{"formula": "Ca2AlNbO6", "sg": "I4/m, tetragonal", "xc": "r²SCAN", "Ca-site Vzz [×10²¹ V/m²]": -3.17, "asymmetry parameter of the electric field gradient at Ca": 0.00, "size of the Ca NMR quadrupolar coupling CQ [MHz]": 3.13, "frequency of the uppermost Ca NQR line [MHz]": 0.671, "Al-site Vzz [×10²¹ V/m²]": -0.065, "asymmetry parameter of the electric field gradient at Al": 0.00}
{"formula": "Cu2Sc2O5", "sg": "Pna2_1, orthorhombic", "xc": "r²SCAN", "Cu–O nearest-neighbor distance [Å]": 1.92, "Sc–O nearest-neighbor distance [Å]": 2.07}
{"formula": "RbAg2AsO4", "sg": "I-42m, tetragonal", "xc": "HSE06", "calculated Eg (direct) [eV]": 2.83, "calculated band gap including spin-orbit coupling [eV]": 2.06}
{"formula": "MnPt14Pd", "sg": "P4/mmm, tetragonal", "case": "neutral Pd on the Pt site (Pd_Pt) (site 2 of 5), 32-atom cell", "xc": "r²SCAN", "DOS near EF (about ±0.4 eV) [states/eV per atom]": 1.234, "spin polarisation near the Fermi level [%]": 1.70, "total spin moment ms of the cell [μ_B]": 13.36, "maximum site-projected spin moment [μ_B]": 4.190}
{"formula": "Y2Fe4Si3Ge", "sg": "Amm2, orthorhombic", "case": "+2.4% biaxial strain in the (001) plane", "xc": "PET-OMat-S (machine-learned potential)", "minimum optical phonon frequency ω_min at the Γ point (imaginary modes negative) [cm⁻¹]": 109.4}
{"formula": "BaAu2SnS4", "sg": "I222", "xc": "HSE06+SOC", "intrinsic carrier conc. (T = 900 K) [cm^-3]": 4.3e+15}
{"formula": "MgPd14Sn", "sg": "P4/mmm, tetragonal", "xc": "r²SCAN", "color coordinate L*": 84, "CIE 1976 a* coordinate": 1, "color parameter b*": 4, "C* (CIELAB color)": 4}
{"formula": "Fr4OsO4", "sg": "I4/m, tetragonal", "case": "189Os Mössbauer spectroscopy", "xc": "r2SCAN+rVV10", "δ(Os) relative to the ¹⁸⁹Ir source [mm/s]": -1.72}
{"formula": "chalcopyrite ZnGeAs2", "sg": "I-42d, tetragonal", "xc": "r2SCAN0", "bulk modulus [GPa]": 76}
{"formula": "GaSb(BO3)2", "sg": "R-3, rhombohedral", "xc": "rev-vdW-DF2", "formation energy [eV per atom]": -2.1}
{"formula": "HfS2", "sg": "R-3m, rhombohedral", "xc": "r2SCAN+rVV10", "volume per atom [Å³/atom]": 23}
{"formula": "TiRhCuAl", "sg": "F-43m, cubic", "xc": "BEEF-vdW", "formation energy [eV per atom]": -0.6}
{"formula": "Mn3Cr(PO4)6", "sg": "R3, rhombohedral", "xc": "r²SCAN", "net magnetization [μ_B/atom]": 0.1}
{"formula": "Cr9CoB6", "sg": "I4/m, tetragonal", "xc": "r²SCAN", "net magnetization [μ_B/atom]": 0.0}
{"formula": "Rb2Mn(HPO4)(H2PO4)F2", "sg": "P2_1, monoclinic", "xc": "r2SCAN+U", "calculated E_gap [eV]": 2.1}
{"formula": "CuTiF6", "sg": "P-1, triclinic", "xc": "r2SCAN+U", "per-atom electron population of the occupied Cu(3d) states": 9.0, "VBM-referenced center of mass of the occupied Cu 3d partial DOS [eV]": -2.82, "per-atom electron population of the occupied Ti(3d) states": 1.7, "VBM-referenced center of mass of the occupied Ti 3d partial DOS [eV]": -3.94, "per-atom electron population of the occupied F(2p) states": 5.6, "VBM-referenced center of mass of the occupied F 2p partial DOS [eV]": -2.91}
{"formula": "InB6P7", "sg": "Imm2, orthorhombic", "xc": "HSE06", "formation energy [eV per atom]": -0.3}
{"formula": "Sr2MgRh", "sg": "R3m, rhombohedral", "xc": "r2SCAN+rVV10", "mean Bader atomic volume of strontium [Å^3]": 35.1, "mean Bader atomic volume of magnesium [Å^3]": 13.6, "mean Bader atomic volume of rhodium [Å^3]": 54.0}
{"formula": "Li6FeO4", "sg": "P4_2/nmc, tetragonal", "xc": "r2SCAN+U", "formation energy [eV per atom]": -1.9}
{"formula": "Nb4SiBi2", "sg": "I4/mcm, tetragonal", "xc": "r²SCAN", "spectral reflectance R(λ) at 450 nm [%]": 49, "spectral reflectance R(λ) at 550 nm [%]": 53, "spectral reflectance R(λ) at 633 nm [%]": 52, "spectral reflectance R(λ) at 650 nm [%]": 52}
{"formula": "Sr2NiCu", "sg": "R3m, rhombohedral", "xc": "LDA", "remark": "doubtful", "Fermi-surface average of vF [10⁵ m/s]": 3.706}
{"formula": "LiScCo2Pd2Sn2", "sg": "P4mm, tetragonal", "case": "double counting: fixed, bands: pbesol, kelvin: 600", "xc": "PBEsol+DMFT at 600 K with a fixed double counting, paramagnetic", "charge gap of the paramagnetic DMFT solution [eV]": 0.0, "DMFT mass enhancement": 1.94, "electronic specific heat coefficient γ per formula unit from dynamical mean-field theory [mJ/(mol K²)]": 38.6, "largest long-lived local moment along one axis in paramagnetic DMFT [μ_B]": 0.61, "largest DMFT instantaneous local moment m_inst along the spin quantisation axis [μ_B]": 1.47}
{"formula": "KHC5O4S2", "sg": "P21/c", "xc": "r2SCAN+rVV10", "size of the H NMR quadrupolar coupling CQ [MHz]": 0.062, "frequency of the uppermost H NQR line [MHz]": 0.054}
{"formula": "BaMnPF", "sg": "P4/nmm", "xc": "r²SCAN", "net magnetization [μ_B/atom]": 0.0}